Simulation summary

* Cu₂La₂Zn (space group Cmmm, orthorhombic): r²SCAN electrons per atom (filled shells, La 5d) 2.5, band centre from the Fermi level (filled shells, La 5d) -1.98 eV, electrons per atom (filled shells, La 4f) 0.2, band centre from the Fermi level (filled shells, La 4f) -1.47 eV, electrons per atom (filled shells, Cu 3d) 9.7, band centre from the Fermi level (filled shells, Cu 3d) -3.36 eV
* Br₆LiRu (space group C2/m, monoclinic): r2SCAN+rVV10 electrons per atom (filled shells, Ru 4d) 6.4, band centre from the valence band top (filled shells, Ru 4d) -3.56 eV, electrons per atom (filled shells, Br 4p) 5.3, band centre from the valence band top (filled shells, Br 4p) -1.85 eV
* Rb3NbBr6 (space group P21/c): r2SCAN+rVV10 electrons per atom (filled shells, Rb 4p) 6.0, band centre from the valence band top (filled shells, Rb 4p) -11.23 eV, electrons per atom (filled shells, Nb 4d) 3.7, electrons per atom (filled shells, Br 4p) 5.6, band centre from the valence band top (filled shells, Br 4p) -3.29 eV
* HfSeTe (space group P3m1, trigonal): r2SCAN+rVV10 electrons per atom (filled shells, Hf 5d) 2.7, electrons per atom (filled shells, Te 5s) 1.8, band centre from the Fermi level (filled shells, Te 5s) -11.26 eV, electrons per atom (filled shells, Te 5p) 4.3, band centre from the Fermi level (filled shells, Te 5p) -2.75 eV, electrons per atom (filled shells, Se 4p) 4.5
* PtSe₃Te₄Y₈ (space group R3̄m, rhombohedral): r2SCAN+rVV10 electrons per atom (filled shells, Te 5p) 4.6, band centre from the Fermi level (filled shells, Te 5p) -4.18 eV, electrons per atom (filled shells, Se 4p) 4.6, band centre from the Fermi level (filled shells, Se 4p) -5.05 eV
* FeTaTe₄ (space group Pmn2₁, orthorhombic): r2SCAN+rVV10 electrons per atom (filled shells, Te 5p) 4.2, band centre from the Fermi level (filled shells, Te 5p) -3.37 eV
* Cu₂MnTe₃ (space group P2₁/m, monoclinic): r2SCAN+rVV10 electrons per atom (filled shells, Te 5p) 4.5, band centre from the Fermi level (filled shells, Te 5p) -2.96 eV
* Hf₁₀NiSb₄Sn (space group I422, tetragonal): r²SCAN electrons per atom (filled shells, Sn 5p) 3.0, band centre from the Fermi level (filled shells, Sn 5p) -3.39 eV, electrons per atom (filled shells, Sb 5s) 1.4, band centre from the Fermi level (filled shells, Sb 5s) -10.59 eV, electrons per atom (filled shells, Sb 5p) 3.5, band centre from the Fermi level (filled shells, Sb 5p) -4.00 eV
* BiPdS (space group P213): r²SCAN electrons per atom (filled shells, S 3p) 4.6, band centre from the Fermi level (filled shells, S 3p) -3.65 eV
* Cr₃Cu₂NiSe₈ (space group R3̄m, rhombohedral): r²SCAN electrons per atom (filled shells, Cu 3d) 9.6, band centre from the Fermi level (filled shells, Cu 3d) -2.39 eV, electrons per atom (filled shells, Ni 3d) 8.6, band centre from the Fermi level (filled shells, Ni 3d) -2.51 eV, electrons per atom (filled shells, Cr 3d) 4.8, band centre from the Fermi level (filled shells, Cr 3d) -2.16 eV
* Rb2Pb2USe6 (space group C2/m): r2SCAN+rVV10 electrons per atom (filled shells, U 5f) 2.8, band centre from the valence band top (filled shells, U 5f) -0.96 eV, electrons per atom (filled shells, Se 4p) 4.5, band centre from the valence band top (filled shells, Se 4p) -1.62 eV
* Mg4PdPt2Au (space group R-3m): r²SCAN electrons per atom (filled shells, Pd 4d) 9.7, band centre from the Fermi level (filled shells, Pd 4d) -3.10 eV, electrons per atom (filled shells, Pt 5d) 9.5, band centre from the Fermi level (filled shells, Pt 5d) -3.20 eV, electrons per atom (filled shells, Au 5d) 9.8, band centre from the Fermi level (filled shells, Au 5d) -5.25 eV
* Ni₂ScZn₄ (space group I4/mmm, tetragonal): r²SCAN electrons per atom (filled shells, Sc 3d) 2.3, band centre from the Fermi level (filled shells, Sc 3d) -2.13 eV, electrons per atom (filled shells, Ni 3d) 9.0, band centre from the Fermi level (filled shells, Ni 3d) -1.68 eV, electrons per atom (filled shells, Zn 3d) 9.9, band centre from the Fermi level (filled shells, Zn 3d) -7.50 eV
* Ba3Ag2Ge3 (space group Cmcm): r²SCAN electrons per atom (filled shells, Ba 5p) 6.0, band centre from the Fermi level (filled shells, Ba 5p) -13.69 eV, electrons per atom (filled shells, Ag 4d) 9.8, band centre from the Fermi level (filled shells, Ag 4d) -4.84 eV, electrons per atom (filled shells, Ge 4s) 1.6, band centre from the Fermi level (filled shells, Ge 4s) -7.91 eV
* NiMn5O4(BO3)2 (space group Pmc21): r2SCAN+U electrons per atom (filled shells, Ni 3d) 8.2, band centre from the valence band top (filled shells, Ni 3d) -3.88 eV, electrons per atom (filled shells, Mn 3d) 5.1, band centre from the valence band top (filled shells, Mn 3d) -3.50 eV, electrons per atom (filled shells, B 2p) 1.0, band centre from the valence band top (filled shells, B 2p) -6.24 eV
* BiCo₂Y₆ (space group Immm, orthorhombic): r²SCAN electrons per atom (filled shells, Bi 6p) 3.7, band centre from the Fermi level (filled shells, Bi 6p) -3.24 eV